When Ge2ZrSnO6 (space group P4/mmm, tetragonal) is calculated with PBE, the lowest zone-centre optic mode frequency (negative when imaginary) is -254.5 cm⁻¹.
When zinc-blende SiGe (space group F-43m) (-0.5% biaxial strain in the (001) plane) is calculated with PET-OMat-S (machine-learned potential), the elastic strain energy is 0.565 meV per atom and the half-trace of the in-plane stress tensor (compression negative) is -0.768 GPa.
In experiments on LiHF2 (R-3m), the density is 2.22 g/cm³. We ran PBEsol on LiHF2 (space group I4/mcm) and found that its density ρ is 2.477 g/cm^3, its average nearest-neighbor distance is 1.416 Å, its unit-cell edge length a is 4.870 Å, its c is 5.194 Å and its avg. NN distance at the Li site (8 neighbors) is 2.233 Å.
When rock-salt ZrN (space group Fm-3m) is calculated with derived from VASP (r2SCAN) and from harmonic phonons (PBEsol), the harmonic volumetric lattice heat capacity C_V/V at 298 K (PBEsol) is 2.70 MJ/(m³·K).
When FeNiP2 (space group P2_1/m, monoclinic) is calculated with PBEsol, the density ρ is 6.45 g/cm^3 and the electronic density of states at the Fermi level N(E_F) is 0.58 per eV per atom.
When CaBeZnAs2 (space group P3m1) is calculated with r2SCAN, the volume is 19.4 Å3/atom.
We ran HSE06 on Cu6W5S10I6 (space group P1, triclinic) and found that its calculated band gap is 1.56 eV.
We ran r2SCAN on LaMgSn (space group I4/mmm, tetragonal) and found that its density ρ is 5.38 g/cm^3, its decomposition energy (negative if stable) is -39 meV per atom, its cohesive energy is 3.67 eV/atom and its electronic density of states at the Fermi level N(E_F) is 0.54 per eV per atom.